Calculated properties

According to r²SCAN, La2 Mg1 Sn2 [P4/mbm] has a real part of the relative permittivity at 633 nm of 5.6 and an ε″(633 nm) of 21.
At the r²SCAN level, CaPdAl [Imma] shows a real part of the relative permittivity at 633 nm of -9.3 and an ε″(633 nm) of 12.
At the r²SCAN level, B1 Co2 Ru1 Sc1 [P4/mmm] shows a real part of the relative permittivity at 633 nm of 12 and an ε″(633 nm) of 24.
According to r²SCAN, Ag9 In2 Sn1 [P4/mmm] has a real part of the relative permittivity at 633 nm of -20 and an ε″(633 nm) of 6.2.
At the r²SCAN level, Ba2 Mg1 Zn1 [P4/mmm] shows a real part of the relative permittivity at 633 nm of -0.72 and an ε″(633 nm) of 14.
According to r²SCAN, Ca2 Ge2 Pd3 [C2/m] has a real part of the relative permittivity at 633 nm of -3.8 and an ε″(633 nm) of 13.
According to r²SCAN, Na2 Tl7 [P3̄1m] has a real part of the relative permittivity at 633 nm of -20 and an ε″(633 nm) of 16.
According to r²SCAN, Al1 In1 Mg3 [Pnma] has a real part of the relative permittivity at 633 nm of -37 and an ε″(633 nm) of 22.